Computed values

crystal, symmetry, theory, result
YScPt₄Al₂, P6̄m2, r²SCAN, yttrium electric field gradient (Vzz) -5.37 ×10²¹ V/m²; ηQ(Y) 0.00; scandium electric field gradient (Vzz) -2.08 ×10²¹ V/m²; ηQ(Sc) 0.00; absolute value of eQV_zz/h at the scandium nucleus 11.1 MHz; highest ν_NQR(Sc) 2.37 MHz
CaYCuTe₃, Cmcm, r2SCAN+rVV10, copper electric field gradient (Vzz) 0.79 ×10²¹ V/m²; ηQ(Cu) 0.45; absolute value of eQV_zz/h at the copper nucleus 4.19 MHz; highest ν_NQR(Cu) 2.16 MHz
MnAu₆, P4/mmm, r²SCAN, manganese electric field gradient (Vzz) -0.85 ×10²¹ V/m²; ηQ(Mn) 0.01; absolute value of eQV_zz/h at the manganese nucleus 6.75 MHz; highest ν_NQR(Mn) 2.02 MHz
InSnIBr₄, C2/m, r2SCAN+rVV10, indium electric field gradient (Vzz) -5.06 ×10²¹ V/m²; ηQ(In) 0.81; absolute value of eQV_zz/h at the indium nucleus 94.5 MHz; highest ν_NQR(In) 14.9 MHz; tin electric field gradient (Vzz) -9.66 ×10²¹ V/m²; ηQ(Sn) 0.90
Fe(SO4)2, C2/m, r2SCAN+U+rVV10, iron electric field gradient (Vzz) 2.38 ×10²¹ V/m²; ηQ(Fe) 0.21; sulfur electric field gradient (Vzz) -2.36 ×10²¹ V/m²; ηQ(S) 0.31; absolute value of eQV_zz/h at the sulfur nucleus 3.95 MHz; highest ν_NQR(S) 2.01 MHz
FrRb₃Na₂Bi₂, P3m1, r2SCAN+rVV10, francium electric field gradient (Vzz) -7.60 ×10²¹ V/m²; ηQ(Fr) 0.00
La₂RhPtZn₄, Amm2, r²SCAN, rhodium electric field gradient (Vzz) 15.8 ×10²¹ V/m²; ηQ(Rh) 0.60
CaNi₄Cu, P6̄m2, r²SCAN, calcium electric field gradient (Vzz) 2.13 ×10²¹ V/m²; ηQ(Ca) 0.00; absolute value of eQV_zz/h at the calcium nucleus 2.10 MHz; highest ν_NQR(Ca) 0.451 MHz; copper electric field gradient (Vzz) -4.32 ×10²¹ V/m²; ηQ(Cu) 0.00
Ti₄Al₃, P6/mmm, r²SCAN, aluminum electric field gradient (Vzz) -1.32 ×10²¹ V/m²; ηQ(Al) 0.47; absolute value of eQV_zz/h at the aluminum nucleus 4.67 MHz; highest ν_NQR(Al) 1.35 MHz
FeIr₃, P6₃/mmc, r²SCAN, iron electric field gradient (Vzz) -0.89 ×10²¹ V/m²; ηQ(Fe) 0.91
Mg₂Ga₂Te₂S₃, P3̄m1, r2SCAN+rVV10, magnesium electric field gradient (Vzz) 0.39 ×10²¹ V/m²; ηQ(Mg) 0.00; absolute value of eQV_zz/h at the magnesium nucleus 1.87 MHz; highest ν_NQR(Mg) 0.562 MHz; gallium electric field gradient (Vzz) -7.21 ×10²¹ V/m²; ηQ(Ga) 0.00
RbNa₂HgF₈, P1̄, r²SCAN, rubidium electric field gradient (Vzz) -4.94 ×10²¹ V/m²; ηQ(Rb) 0.68; absolute value of eQV_zz/h at the rubidium nucleus 15.9 MHz; highest ν_NQR(Rb) 8.57 MHz; sodium electric field gradient (Vzz) 1.17 ×10²¹ V/m²; ηQ(Na) 0.19
ScMg₃Pd₁₂, P4/mmm, r²SCAN, scandium electric field gradient (Vzz) -0.25 ×10²¹ V/m²; ηQ(Sc) 0.00; absolute value of eQV_zz/h at the scandium nucleus 1.34 MHz; highest ν_NQR(Sc) 0.288 MHz
C₁₂H₈Br₂CuN₂O₅, P1̄, r2SCAN+rVV10, copper electric field gradient (Vzz) 18.9 ×10²¹ V/m²; ηQ(Cu) 0.34; absolute value of eQV_zz/h at the copper nucleus 100 MHz; highest ν_NQR(Cu) 51.2 MHz
C₂₀H₂₈Br₂N₈, P1̄, r2SCAN+rVV10, bromine electric field gradient (Vzz) 69.4 ×10²¹ V/m²; ηQ(Br) 0.06; absolute value of eQV_zz/h at the bromine nucleus 518 MHz; highest ν_NQR(Br) 259 MHz
NpRu₂RhB₂, Cmmm, r²SCAN, ruthenium electric field gradient (Vzz) 6.97 ×10²¹ V/m²; ηQ(Ru) 0.32; absolute value of eQV_zz/h at the ruthenium nucleus 77.6 MHz; highest ν_NQR(Ru) 22.8 MHz; rhodium electric field gradient (Vzz) -5.90 ×10²¹ V/m²; ηQ(Rh) 0.46